Computed values

Within r2SCAN+rVV10, NiS₅Ta (Cmcm) is found to have a Ni 3d orbital occupancy per atom of 8.5, an occupied Ni 3d band centre relative to EF of -2.64 eV, a Ta 5d orbital occupancy per atom of 3.7, a S 3p orbital occupancy per atom of 4.4 and an occupied S 3p band centre relative to EF of -3.13 eV.
Within DFT (r2SCAN), Au₃La₂Rh₂ (C2/m) is found to have a La 5d orbital occupancy per atom of 2.1, an occupied La 5d band centre relative to EF of -2.72 eV, a La 4f orbital occupancy per atom of 0.2, an occupied La 4f band centre relative to EF of -2.00 eV, a Rh 4d orbital occupancy per atom of 8.4 and an occupied Rh 4d band centre relative to EF of -2.17 eV.
Fe₂VZn (P4/mmm) was studied in DFT (r2SCAN), where its V 3d orbital occupancy per atom equals 4.0, its occupied V 3d band centre relative to EF equals -2.46 eV, its Fe 3d orbital occupancy per atom equals 6.8, its occupied Fe 3d band centre relative to EF equals -2.71 eV, its Zn 3d orbital occupancy per atom equals 9.9 and its occupied Zn 3d band centre relative to EF equals -7.53 eV.
Within DFT (r2SCAN), As₂SbZr₅ (I4/mcm) is found to have a Zr 4d orbital occupancy per atom of 3.2, an occupied Zr 4d band centre relative to EF of -1.91 eV, a Sb 5s orbital occupancy per atom of 1.4, an occupied Sb 5s band centre relative to EF of -10.29 eV, a Sb 5p orbital occupancy per atom of 3.6 and an occupied Sb 5p band centre relative to EF of -3.62 eV.
Within r2SCAN+rVV10, CuTe₃TlZr (P2₁/m) is found to have a Tl 6s orbital occupancy per atom of 1.9, a band center ε_6s − E_VBM of occupied Tl states of -5.40 eV, a Tl 6p orbital occupancy per atom of 1.1, a Cu 3d orbital occupancy per atom of 9.8, a band center ε_3d − E_VBM of occupied Cu states of -2.80 eV and a Zr 4d orbital occupancy per atom of 2.9.
Within DFT (r2SCAN), AlCaGaZn₂ (Imm2) is found to have a Zn 3d orbital occupancy per atom of 10, an occupied Zn 3d band centre relative to EF of -7.49 eV, a Ga 4s orbital occupancy per atom of 1.4, an occupied Ga 4s band centre relative to EF of -6.51 eV, a Ga 4p orbital occupancy per atom of 3.1 and an occupied Ga 4p band centre relative to EF of -2.54 eV.
Within DFT (r2SCAN), AuInScZr (P4mm) is found to have a Sc 3d orbital occupancy per atom of 1.9, an occupied Sc 3d band centre relative to EF of -1.98 eV, a Zr 4d orbital occupancy per atom of 3.1, an occupied Zr 4d band centre relative to EF of -1.75 eV, an Au 5d orbital occupancy per atom of 9.5 and an occupied Au 5d band centre relative to EF of -5.19 eV.
Within DFT (r2SCAN), YScAl2 (P4/mmm) is found to have an Y 4d orbital occupancy per atom of 2.4, an occupied Y 4d band centre relative to EF of -2.27 eV, a Sc 3d orbital occupancy per atom of 1.9, an occupied Sc 3d band centre relative to EF of -1.77 eV, an Al 3p orbital occupancy per atom of 2.2 and an occupied Al 3p band centre relative to EF of -2.47 eV.
Within r2SCAN+rVV10, H₃NaSSe (C2/m) is found to have a H 1s orbital occupancy per atom of 0.7, a band center ε_1s − E_VBM of occupied H states of -5.49 eV, a Se 4p orbital occupancy per atom of 4.8, a band center ε_4p − E_VBM of occupied Se states of -1.04 eV, a S 3p orbital occupancy per atom of 4.6 and a band center ε_3p − E_VBM of occupied S states of -3.26 eV.
MoTa₂W (P4/mmm) was studied in DFT (r2SCAN), where its Ta 5d orbital occupancy per atom equals 3.9, its occupied Ta 5d band centre relative to EF equals -2.07 eV, its W 5d orbital occupancy per atom equals 5.0, its occupied W 5d band centre relative to EF equals -2.04 eV, its Mo 4d orbital occupancy per atom equals 5.3 and its occupied Mo 4d band centre relative to EF equals -1.92 eV.
Within DFT (r2SCAN), Pd₉Sb₂Sn (P4/mmm) is found to have a Sb 5s orbital occupancy per atom of 1.6, an occupied Sb 5s band centre relative to EF of -10.14 eV, a Sb 5p orbital occupancy per atom of 3.1 and an occupied Sb 5p band centre relative to EF of -5.06 eV.
As₃Pd₄SnSr₂ (P4̄m2) was studied in DFT (r2SCAN), where its As 4s orbital occupancy per atom equals 1.7, its occupied As 4s band centre relative to EF equals -11.33 eV, its As 4p orbital occupancy per atom equals 3.8 and its occupied As 4p band centre relative to EF equals -3.50 eV.